First-principles data

Formula, Space group, System, Method, CBM depth below vacuum [eV], experiment
(001)-oriented MnS2Se2TiV surface, #8, "top layer Se, then TiS, from the bulk band edges", r2SCAN, 4.61, -
(010)-oriented Al2InP3 surface, #9, d_slab = 17.8 Å, PBEsol, 4.37, -
(0001)-oriented BiSb3Te6 surface, #160, "top layer Te, then Sb, Te, Sb, Te, Te and Sb, from the bulk band edges", HSE06, 4.29, -
(101)-oriented Al2Fe2IrRhTi2 surface, #115, "top layer 2 Fe, then 2 Al, from the bulk band edges", r2SCAN, 3.62, -
Hf2S10Ti2Zr, #12, "two-dimensional crystal, 2-layer slab", r²SCAN+D3(BJ), 5.66, -
SrO2, I4/mmm, "(001) surface, ending in O over Sr, from the bulk band edges", r2SCAN, 1.56, -
MgIn2Po4, I-42m, "(101) surface, 11.4 Å film", r2SCAN, 4.24, -
AsP, #11, "two-dimensional crystal, 1 layer thick", optB86b-vdW, 4.19, -
(010)-oriented AgF8La2 surface, #12, "top layer F, then La, from the bulk band edges", r2SCAN, 5.81, -
(001)-oriented α-cristobalite beryllium fluoride surface, -, d_slab = 8.3 Å, r2SCAN, 1.87, -
S5Se5Sn4Ti, #8, "two-dimensional crystal, 1 layer thick", rVV10, 5.87, -
(100)-oriented mercury(II) hydroxide fluoride surface, #19, "top layer H, then O, F and 2 Hg, from the bulk band edges", r2SCAN, 5.21, -
(10-10)-oriented vacancy-ordered layered perovskite cesium bismuth bromide surface, -, "top layer 2 Br, then CsBiBr, 2 Br and CsBiBr, from the bulk band edges", r²SCAN+rVV10, 3.53, -
(110)-oriented F6O6Sb4Zn3 surface, #217, "top layer F (out of O2F2), then Zn2F2, from the bulk band edges", r2SCAN, 4.09, -
(100)-oriented Ca5Ge3O11 surface, #2, "top layer 2 O, then Ca (out of CaGe), Ge (out of CaGe) and 2 O, from the bulk band edges", r2SCAN, 2.13, -
(100)-oriented AgGdSe2 surface, #109, "top layer AgGdSe2, then AgGdSe2, from the bulk band edges", HSE06, 2.98, -
(100)-oriented LiCa2C3H surface, #127, "top layer Ca, then C, from the bulk band edges", HSE06, 0.03, -
(121)-oriented C4H14MnN8O6 surface, #2, "top layer H, then H, O, H and CHNO2, from the bulk band edges", r²SCAN+rVV10, 3.77, -
(110)-oriented magnesium heptaboride surface, #74, "top layer 2 B, then B, from the bulk band edges", r2SCAN, 3.91, -
(210)-oriented ordered Mg0.75Cd0.25S surface, #215, "top layer half a layer of Mg, then 2 S, from the bulk band edges", HSE06, 3.20, -
Cu(BF4)2, C2/m, "(110) surface, ending in F over F and B, from the bulk band edges", r²SCAN+rVV10, 7.44, -
(11-24)-oriented NiAs-type barium monoxide surface, #194, "top layer BaO, then BaO, from the bulk band edges", r2SCAN, 0.36, "BaO (Fm-3m): surface electron affinity 1 eV (single crystal, approximate value, optical)"
(001)-oriented La2O5Sn surface, #62, "top layer O, then O and Sn, from the bulk band edges", r2SCAN, 2.42, -
Ba(BF4)2, C2/m, "(100) surface, ending in F over B, from the bulk band edges", HSE06, 1.84, -
(11-20)-oriented AsISr2 surface, #166, d_slab = 13.7 Å, PBEsol, 2.38, -
(11-2)-oriented CaGeO8P2 surface, #12, "top layer O, then O, from the bulk band edges", r2SCAN, 3.10, -
(110)-oriented Ag2HgS4Sn surface, #121, "top layer half a layer of Ag, then S, from the bulk band edges", r²SCAN+rVV10, 6.05, -
HfZrS4, -, "neutral Hf vacancy in a sheet, 24-atom cell", r2SCAN, 5.12, -
(0001)-oriented Ca5Nb4O15 surface, #164, "top layer Ca, then 3 O, from the bulk band edges", HSE06, 2.98, -
Mg2TaN3, C2/c, "(110) surface, ending in MgN over Mg, from the bulk band edges", r2SCAN, 2.27, -
(010)-oriented M'-lutetium tantalate surface, -, "top layer 2 O, then Lu, from the bulk band edges", r2SCAN, 3.44, -
half-Heusler HfPdSn, F-43m, "(100) surface, ending in HfSn over Pd, from the bulk band edges", r2SCAN, 3.82, -